Computed values

formula, space group, functional, formation enthalpy [eV atom⁻¹]
CaNi(TeO₃)₂, P1̄, r2SCAN+U, -1.7